DFT results

r2SCAN+rVV10 gives C14H20O2S (P1) a me* of 8.70 m_e.
HSE gives ordered Na0.5Li0.5RbS (C2) a me* of 0.32 m_e.
r²SCAN predicts that TiP4O12 (Pbcn) has a me* of 18.00 m_e.
r2SCAN+rVV10 predicts that NaSbBr2Cl4 (P42/m) has a me* of 2.00 m_e.
r2SCAN+rVV10 predicts that KGaPo2 (I4/mcm) has a me* of 0.24 m_e.
r²SCAN gives ZnAlPSe (R3m) a me* of 0.38 m_e.
r²SCAN gives Tl2SrF8 (C2/m) a me* of 0.46 m_e.
GGA-PBEsol gives SrAg2S2 (C2/c) (remark: doubtful: it relaxed to a cell whose proportions differ from the given one's by over 8%) a me* of 0.24 m_e.
r²SCAN predicts that Zn4P6ON12 (I-43m) has a me* of 0.99 m_e.
r2SCAN+rVV10 gives ordered K0.5Na0.5HgBr3 (R-3) a me* of 0.55 m_e.
r2SCAN+U predicts that LiNiInF6 (P42nm) has a me* of 0.60 m_e.
GGA-PBEsol gives CsInO2 (R-3m) a me* of 0.28 m_e.
SCAN predicts that Y2Si2O7 (Fd-3m) (-1% uniaxial strain along [110]) (remark: doubtful) has a me* of 1.31 m_e.
r²SCAN gives Al2SiO5 (Pnnm) (+3.6% shear strain between [100] and [001]) (remark: doubtful: the differences between the cells may be largely numerical noise or rounding) a me* of 0.46 m_e.
r²SCAN predicts that Cd2UOsO8 (Cmmm) has a me* of 2.80 m_e.
r2SCAN+rVV10 predicts that Na3Ba2NpS6 (C2/m) has a me* of 6.40 m_e.
r²SCAN predicts that CoGeSe (P21) has a me* of 1.60 m_e.
HSE predicts that Rb2TeSeS4 (P1) (-1.2% uniaxial strain along [001]) has a me* of 0.91 m_e.
r²SCAN predicts that RbEuZrF7 (Cmcm) has a me* of 15.00 m_e.
r2SCAN+rVV10 gives TlZrPS5 (P-1) a me* of 1.30 m_e.
r2SCAN+U predicts that Ra2MnWO6 (Fm-3m) has a me* of 1.50 m_e.
r²SCAN gives yttrium disulfide (P21/c) a me* of 0.40 m_e.
r2SCAN+rVV10 predicts that SrPb2I6 (C2/m) has a me* of 0.60 m_e.
r²SCAN predicts that K3Cu3Th2S7 (Cmcm) has a me* of 1.40 m_e.
r²SCAN gives K2Sb4O11 (C2/m) a me* of 0.41 m_e.
r2SCAN+rVV10 gives C14H10S5 (P-1) a me* of 2.20 m_e.
r2SCAN+rVV10 predicts that LiNb6Cl19 (Pmma) has a me* of 11.00 m_e.
r2SCAN+rVV10 predicts that Rb2NaP (P63/mmc) has a me* of 0.19 m_e.
r²SCAN gives ordered Rb0.5K0.5CuC2 (P-4m2) (superlattice, 1/1 stacking) a me* of 0.42 m_e.
r2SCAN+rVV10 predicts that Sr2ZnSb2 (Ibam) has a me* of 0.53 m_e.
r²SCAN gives Mg2MnNpO8 (Cmmm) a me* of 4.50 m_e.
r2SCAN+rVV10, without spin-orbit coupling, over all directions gives La3InTe6 (P21212) a me* of 0.54 m_e.